| Formula | Space group | Case | Functional | Remark | Result | measured |
|---|---|---|---|---|---|---|
| Ge2MnSe4 | R-3m, no. 166 | under 2 GPa | DFT (LDA) | - | near-Fermi-level density of states (DOS, window half-width ≈ 0.2 eV) 0.474 states/eV per atom; spin polarization near the Fermi level 25.41 %; largest on-site spin moment 3.433 μ_B | - |
| CSeTa2Te | P3m1, no. 156 | - | vdW-DF-cx | - | near-Fermi-level density of states (DOS, window half-width ≈ 0.2 eV) 0.194 states/eV per atom | - |
| Al3Cu4Ni2Pt | P3m1, no. 156 | under 16 GPa | DFT-r2SCAN | - | near-Fermi-level density of states (DOS, window half-width ≈ 0.2 eV) 0.344 states/eV per atom | - |
| CoNi | Pmma | at 20 GPa | r2SCAN-L | - | near-Fermi-level density of states (DOS, window half-width ≈ 0.2 eV) 0.861 states/eV per atom; Fermi velocity averaged over the Fermi surface 3.045 10⁵ m/s; spin polarization near the Fermi level -69.71 %; largest on-site spin moment 1.715 μ_B | CoNi (Fm-3m) at ambient pressure: ordered moment 1.8 μB (for Co, neutron diffraction) |
| CPb3 | Pmmn | - | DFT-HSE06 | - | near-Fermi-level density of states (DOS, window half-width ≈ 0.2 eV) 0.383 states/eV per atom | - |
| Ba5Mg | P4/mmm, no. 123 | - | HISS | - | near-Fermi-level density of states (DOS, window half-width ≈ 0.2 eV) 1.121 states/eV per atom; Hill-averaged shear modulus G_H 6.66 GPa; Hill-averaged Young's modulus 16.32 GPa; energy difference ΔE with respect to the C2/m phase -24.35 meV atom⁻¹; polycrystalline Poisson's ratio ν (Hill average) 0.226; polycrystalline longitudinal sound velocity 2.401 km s⁻¹ | - |
| orthorhombic BW | - | +1.2% biaxial strain parallel to (001) | DFT-HSE06 | - | near-Fermi-level density of states (DOS, window half-width ≈ 0.2 eV) 0.334 states/eV per atom; Fermi velocity averaged over the Fermi surface 7.773 10⁵ m/s; total energy per atom referenced to zero strain 6.381 meV atom⁻¹; average in-plane stress (σ_xx + σ_yy)/2 (tensile > 0) 8.018 GPa | - |
| AuBiSn2 | R-3m, no. 166 | (11-20)-oriented surface, 6.4-Å-thick slab | DFT-PBEsol | doubtful | near-Fermi-level density of states (DOS, window half-width ≈ 0.2 eV) 0.553 states/eV per atom | - |
| Pd3Pt2 | I4/mmm, no. 139 | (110) biaxial strain, ε_∥ = +1.5%, ε_⊥ = 0 | DFT-PBEsol | - | near-Fermi-level density of states (DOS, window half-width ≈ 0.2 eV) 1.984 states/eV per atom; total energy per atom referenced to zero strain 10.02 meV atom⁻¹; average in-plane stress (σ_xx + σ_yy)/2 (tensile > 0) 6.824 GPa | - |
| Y4AsP2Se | P2/m | - | DFT-PBEsol | - | near-Fermi-level density of states (DOS, window half-width ≈ 0.2 eV) 0.209 states/eV per atom; Hill-averaged shear modulus G_H 59.97 GPa; Hill-averaged Young's modulus 147.0 GPa; polycrystalline Poisson's ratio ν (Hill average) 0.225; polycrystalline longitudinal sound velocity 5.686 km s⁻¹; polycrystalline shear wave velocity 3.387 km s⁻¹ | - |
| La2PdCu | Fm-3m | - | DFT-r2SCAN | - | near-Fermi-level density of states (DOS, window half-width ≈ 0.2 eV) 0.865 states/eV per atom | - |
| Y2ZnIn | P4/mmm | +2.4% uniaxial strain along [001] | MS0 | - | near-Fermi-level density of states (DOS, window half-width ≈ 0.2 eV) 0.688 states/eV per atom; Fermi velocity averaged over the Fermi surface 3.645 10⁵ m/s; total energy per atom referenced to zero strain 2.370 meV atom⁻¹; applied uniaxial stress (σ > 0 for tension) 1.417 GPa | - |